First-principles data

Na₂S [P6₃/mmc, no. 194]
functional: r2SCAN
volume of the unit cell (6 atoms): 120.6 Å³

SnGeO₄ [Cm, no. 8]
functional: LAK
volume of the unit cell: 302.2 Å³
number of formula units Z: 4

MnCoAl [I4mm, no. 107]
functional: PET-OMat-S (machine-learned potential)
remark: doubtful: it relaxed to a cell whose proportions differ from the given one's by over 8%
volume of the unit cell: 75.38 Å³
number of atoms in the cell: 6

Sc3CrHf3N8 [R-3m]
functional: MACE-MPA-0 (machine-learned potential)
volume of the unit cell (hexagonal axes, 45 atoms): 527.2 Å³

PbSrHf₂O₆ [I-42m, no. 121]
functional: PBE
volume of the unit cell (20 atoms): 282.5 Å³
volume per atom: 14.12 Å³

HfWO5 [Cc]
functional: SevenNet-l3i5 (machine-learned potential)
volume of the unit cell (Z = 4): 356.7 Å³
volume per atom: 12.74 Å³

NpZn3P3 [P63/mmc]
functional: r2SCAN
volume of the unit cell: 273.7 Å³
number of atoms in the cell: 14

ZrO₂ [P4₂/m, no. 84]
functional: PBE
volume of the unit cell: 368.1 Å³
number of atoms in the cell: 18

Zr4MnPd3 [P4/mmm]
functional: r2SCAN
volume of the unit cell: 143.1 Å³
number of atoms in the cell: 8
volume per atom: 17.89 Å³

PbLu₁₅W₇TcO₄₈ [P1, no. 1]
functional: r2SCANh
volume of the unit cell: 864.0 Å³
number of formula units Z: 1

Au2AgCu2Sn [P-4m2]
functional: PBEsol
volume of the unit cell (Z = 1): 111.7 Å³

Be2Zn3S4Se [I-4m2]
functional: PBEsol
volume of the unit cell: 353.6 Å³
number of formula units Z: 2
volume per atom: 17.68 Å³